Q: What does DFT (r2SCAN) give for Ti8C4ON3 in #166?
A: The nearest neighbours (Ti–C) is 2.09 Å, the nearest neighbours (Ti–N) is 2.15 Å and the nearest neighbours (Ti–O) is 2.20 Å.

Q: What does DFT (r2SCAN) give for ordered Sc2AsTe0.5Se0.5 in #10?
A: The nearest neighbours (Sc–As) is 2.66 Å, the nearest neighbours (Sc–Se) is 2.86 Å and the nearest neighbours (Sc–Te) is 2.92 Å.